DFT results

NbWSiGe (space group Pmm2, #25) by r2SCAN -> volume 16.0 Å³/atom
RbK2Mg3H9 (space group R-3m) by r2SCAN -> volume 14.4 Å³/atom